First-principles data

BaSr3Pd (Pm-3m) was studied in DFT (r2SCAN), where its cell volume V (Z = 1) equals 233.0 Å³ and its volume per atom equals 46.61 Å³.
chromium(III) bromide (CrBr₃) (R-3) was studied in r²SCAN+rVV10, where its cell volume V (hexagonal axes) equals 635.0 Å³, its number of formula units Z equals 6 and its volume per atom equals 26.46 Å³.
LaHfSbO6 (P312) was studied in hybrid DFT (HSE06), where its cell volume V (9 atoms) equals 128.9 Å³.
Within DFT (r2SCAN), AgPb₄ (Ccce) is found to have a cell volume V of 582.4 Å³, a number of atoms in the cell of 20 and a volume per atom of 29.12 Å³.
LiPd7 (Fm-3m) was studied in DFT (r2SCAN), where its cell volume V equals 467.5 Å³ and its number of atoms in the cell equals 32.
Sr2OsO2S2 (Imm2) was studied in DFT (PBE), where its cell volume V equals 261.1 Å³ and its number of atoms in the cell equals 14.
CuGeAsS (R3m) was studied in DFT (r2SCAN), where its cell volume V (hexagonal axes, Z = 3) equals 240.6 Å³ and its volume per atom equals 20.05 Å³.
Hg7In32CrSe24 (P1) was studied in r²SCAN+rVV10, where its cell volume V equals 1796 Å³, its number of formula units Z equals 1 and its volume per atom equals 28.07 Å³.
Ag₂ScPd₂ (C2/m) was studied in hybrid DFT (HSE06), where its cell volume V (Z = 2) equals 169.6 Å³.
Within DFT (r2SCAN), BaCdOSe (P6₃mc) is found to have a cell volume V (8 atoms) of 203.7 Å³.
Sc₄AlInN₆ (Cmmm) was studied in PET-OMat-S+D3(BJ) (machine-learned potential), where its cell volume V (Z = 2) equals 265.7 Å³ and its volume per atom equals 11.07 Å³.
ScAg₂InO₄ (P-3m1) was studied in DFT (r2SCAN), where its cell volume V equals 114.1 Å³, its number of atoms in the cell equals 8 and its volume per atom equals 14.26 Å³.
Within DFT (r2SCAN), BaCu(SeO3)2 (Pmn21) is found to have a cell volume V (40 atoms) of 632.8 Å³.
CaAl₂Se₄ (Fddd) was studied in DFT (r2SCAN), where its cell volume V (224 atoms) equals 5683 Å³.
Within DFT (PBE), W₂CSi (Pmm2) is found to have a cell volume V (4 atoms) of 53.11 Å³.
Within PET-MAD-S 1.6 (machine-learned potential), Mg₂ZnHg₃Se₃Te₃ (Cm) is found to have a cell volume V of 728.4 Å³ and a number of formula units Z of 2.
Within DFT (r2SCAN), HgPd₂Se₃ (P-3m1) is found to have a cell volume V of 254.3 Å³, a number of formula units Z of 2 and a volume per atom of 21.19 Å³.
ZrMnAs (F-43m) was studied in DFT (r2SCAN), where its cell volume V equals 218.9 Å³, its number of formula units Z equals 4 and its volume per atom equals 18.24 Å³.
Within DFT (PBE), ordered CrP₀.₅As₀.₅ (Pmn2₁) is found to have a cell volume V (8 atoms) of 105.9 Å³ and a volume per atom of 13.24 Å³.
CuGaGeTe₄ (I-4) was studied in r²SCAN+rVV10, where its cell volume V equals 404.9 Å³ and its number of formula units Z equals 2.
Within DFT (r2SCAN), PbSiO4 (Cmmm) is found to have a cell volume V (12 atoms) of 129.0 Å³.
c-silicon was studied in GFN1-xTB (tight binding), where its cell volume V equals 175.9 Å³ and its number of atoms in the cell equals 8.
Within DFT (PBEsol), tetragonal BaTiO3 (P4mm) is found to have a cell volume V of 63.77 Å³, a number of formula units Z of 1 and a volume per atom of 12.75 Å³.
Within DFT (PBEsol), Cu₂ZrAs₂ (P-3m1) is found to have a cell volume V (5 atoms) of 83.38 Å³.
TiSnSe₃ (Pnma) was studied in r²SCAN+rVV10, where its cell volume V (20 atoms) equals 491.8 Å³.
ordered K₀.₅Li₀.₅NbO₃ (R3) was studied in DFT (PBE), where its cell volume V (hexagonal axes, 30 atoms) equals 392.9 Å³.
Within DFT (r2SCAN), Rb3YF6 (P-31c) is found to have a cell volume V (20 atoms) of 470.6 Å³.
lanthanum scandate (LaScO₃) (R-3c) was studied in PET-OMat-S (machine-learned potential), where its cell volume V (hexagonal axes) equals 406.6 Å³ and its number of atoms in the cell equals 30.
Within DFT (PBEsol), Sc₂HfAlN (P4/mmm) is found to have a cell volume V (5 atoms) of 82.83 Å³.
Cs2CdPbCl6 (Fm-3m) was studied in PBEsol+D3, where its cell volume V (40 atoms) equals 1240 Å³.
slaked lime (Ca(OH)₂) (Fdd2) was studied in r²SCAN+rVV10, where its cell volume V (Z = 8) equals 407.2 Å³.
Within rev-vdW-DF2, HfPt₂Se₆ (C2/m) is found to have a cell volume V of 407.7 Å³ and a number of atoms in the cell of 18.